DFT results

orthorhombic SmAuAl [#62] was studied in r2SCAN, where its EFG V$_{zz}$ (Al) equals 1.50 ×10²¹ V/m², its electric field gradient asymmetry η at the aluminum nucleus equals 0.34, its unsigned quadrupole coupling constant (QCC) of Al equals 5.31 MHz and its highest-frequency Al NQR line equals 1.56 MHz.
B3 beryllium telluride (shear strain of +3.38% between the [110] and [001] directions) was studied in r2SCAN, where its minimum optical phonon frequency ω$_{min}$ at the Γ point (imaginary modes negative) equals 443.9 cm-1, its lattice thermal conductivity at 300 K, averaged over x, y and z equals 73.11 W/(m K) and its mean κ$_{lat}$ of the monoisotopic crystal at T = 300 K equals 135.6 W/(m K).
Within r2SCAN, hexagonal Sr$_2$Pd$_3$Ag [#194] is found to have an atomic volume of 21 Å^3/atom.
Within r2SCAN, tetragonal NbNi$_{15}$Ge$_4$ [#123] is found to have an EFG V$_{zz}$ (Nb) of 2.77 ×10²¹ V/m², an electric field gradient asymmetry η at the niobium nucleus of 0.00, an unsigned quadrupole coupling constant (QCC) of Nb of 21.4 MHz and a highest-frequency Nb NQR line of 3.57 MHz.
Within r2SCAN, monoclinic Ga$_2$SiO$_3$ [#4] is found to have a magnetic moment of 0.0 μB/atom.
Within PBE0, Li in an interstitial position paired with a C-for-O substitution in low quartz (silicon(IV) oxide) is found to have a transition level ε(0/-1) measured from the VBM of 4.73 eV.
Within LDA, trigonal MgYAu$_2$Cd$_2$ [#164] (+1.5% (0001) biaxial strain) is found to have a minimum optical phonon frequency ω$_{min}$ at the Γ point (imaginary modes negative) of 51.89 cm-1.
monoclinic K$_3$CaCe$_2$O$_6$ [#12] was studied in r²SCAN+U, where its logarithmic derivative of the magnetic moment with respect to volume equals 0.10 and its inverse volume compressibility equals 75.2 GPa.
orthorhombic Cd$_2$PtO$_4$ [#55] was studied in HSE06, where its calculated smallest direct gap equals 2.15 eV.
cubic LiRa$_2$AtO$_6$ [#225] was studied in r2SCAN, where its atomic volume equals 15 Å^3/atom.
A F-for-S substitution in orthorhombic Ba$_4$SeS$_3$ [#65] (crystallographic site 4e at (0.25, 0.25, 0), synthesis conditions most favoring the defect) was studied in r²SCAN+rVV10 with HSE06 band edges (remark: further charges may be stable), where its formation energy for E$_F$ in the middle of the band gap equals -0.59 eV.
Within r²SCAN+SOC, orthorhombic PdSnS [#29] (remark: The undoped crystal's own electrons and holes change the coefficient by 10 μV/K or more up to 10¹⁹ per cm³ at 300 K, up to 10²⁰ at 600 K and up to 10²⁰ at 900 K, and the second set's often at heavier doping and lower temperature too. Those values, of which some even have their sign reversed, hang on the gap, and on giving electrons and holes the same relaxation time. r2SCAN usually makes a gap too narrow. HSE06 gives these bands a gap of 0.33 eV) is found to have an undoped conductivity σ along lattice vector c divided by scattering time τ at 300 K of 0.14 ×10¹⁸ per Ω m s, an undoped conductivity σ along lattice vector c divided by scattering time τ at 600 K of 2.1 ×10¹⁸ per Ω m s and an undoped conductivity σ along lattice vector c divided by scattering time τ at 900 K of 6.7 ×10¹⁸ per Ω m s.